Calculated properties

Li2CdGe in F-43m
functional: r²SCAN
cell volume: 266.7 Å³
number of formula units Z: 4

NaHgSb in P63/mmc
functional: r²SCAN+rVV10
cell volume: 169.3 Å³
number of atoms in the cell: 6

As$_2$O$_2$Te in I4/mmm, No. 139
functional: MACE-MPA-0 (machine-learned potential)
cell volume: 159.8 Å³
number of formula units Z: 2

Hf$_5$C$_4$P in Immm, No. 71
functional: HISS
cell volume (20 atoms): 269.8 Å³

BaAgGa$_2$ in Cmcm, No. 63
functional: r²SCAN+SOC
cell volume (16 atoms): 403.7 Å³

CeZnGe$_2$ in I4/mmm, No. 139
functional: r²SCAN
cell volume (Z = 4): 329.3 Å³

TiMoRe2 in P4/mmm
functional: r²SCAN
cell volume: 60.28 Å³
number of atoms in the cell: 4

CGe in Pmm2
functional: GFN1-xTB (tight binding)
cell volume (8 atoms): 103.4 Å³
volume per atom: 12.93 Å³

KW$_2$SbO$_8$ in P1, No. 1
functional: r²SCAN+rVV10
cell volume (Z = 4): 699.8 Å³

BiTh$_2$N$_2$ in I4/mmm, No. 139
functional: r²SCAN
cell volume: 234.2 Å³
number of atoms in the cell: 10

Pt$_{13}$Te$_{15}$ in R3m, No. 160
functional: r²SCAN+D4
cell volume (hexagonal axes, 84 atoms): 1946 Å³

Ba$_2$Sr$_2$Hf$_3$ZrO$_{12}$ in P$\bar{1}$, No. 2
functional: PBE
cell volume (20 atoms): 288.3 Å³

CdHg$_2$Se$_2$Te in Imm2, No. 44
functional: CAM-B3LYP
cell volume: 376.4 Å³
number of formula units Z: 2

Ta$_2$NbCoWMo$_4$ in Cm, No. 8
functional: PBEsol
cell volume: 280.5 Å³
number of atoms in the cell: 18
volume per atom: 15.58 Å³

B2 HfRh
functional: rev-vdW-DF2
cell volume (2 atoms): 34.26 Å³

WMoTeSe$_3$ in Pmn2$_1$, No. 31
functional: HSE06
cell volume: 289.8 Å³
number of formula units Z: 2

MoRu$_{11}$ in R32, No. 155
functional: PET-MAD-S 1.6 (machine-learned potential)
cell volume (hexagonal axes): 492.8 Å³
number of atoms in the cell: 36
volume per atom: 13.69 Å³

Ag$_3$PoF$_7$ in Cm, No. 8
functional: r²SCAN
cell volume: 339.9 Å³
number of formula units Z: 2

RbPbRhF$_6$ in F$\bar{4}$3m, No. 216
functional: PBEsol
cell volume: 527.6 Å³
number of formula units Z: 4
volume per atom: 14.66 Å³

Na$_4$Li in R$\bar{3}$m, No. 166
functional: r²SCAN
cell volume (hexagonal axes, 15 atoms): 515.5 Å³
volume per atom: 34.37 Å³

YThP$_4$ in Pmn2$_1$, No. 31
functional: PBEsol
cell volume (Z = 2): 236.1 Å³

AcCuSeO$_6$ in P312, No. 149
functional: r²SCAN
cell volume (Z = 1): 117.0 Å³

LuPd$_2$Ag in P4/mmm, No. 123
functional: HISS
cell volume (4 atoms): 69.92 Å³

SrPdO$_3$ in P6$_3$mc, No. 186
functional: r²SCAN
cell volume (Z = 2): 139.3 Å³